Simulation summary

## okayamalite (Ca2SiB2O7), ion: Mn2+
r2SCAN+U, scaled to measurement results
energy of Mn²⁺'s emission from r2SCAN+U: 2.07 eV

## SnZnCsF5 (P-1)
r2SCAN+U, scaled to measurement results
energy of Mn²⁺'s emission from r2SCAN+U: 1.94 eV

## ZnSrCl4 (I41/a), ion: Mn2+
r2SCAN+U, scaled to measurement results
energy of Mn²⁺'s emission from r2SCAN+U: 2.35 eV

## Cs2Mg2W3O12 (P213), ion: Mn2+
r2SCAN+U, scaled to measurement results
energy of Mn²⁺'s emission from r2SCAN+U: 1.82 eV

## ZnBaBr4 (P212121)
r2SCAN+U, scaled to measurement results
energy of Mn²⁺'s emission from r2SCAN+U: 2.33 eV

## cadmium hypophosphite (C2/c)
r2SCAN+U, scaled to measurement results
energy of Mn²⁺'s emission from r2SCAN+U: 2.08 eV

## Mg2Cs3F7 (I4/mmm)
r2SCAN+U, scaled to measurement results
energy of Mn²⁺'s emission from r2SCAN+U: 2.14 eV

## MgMoO4·H2O (C2/c)
r2SCAN+U, scaled to measurement results
energy of Mn²⁺'s emission from r2SCAN+U: 1.57 eV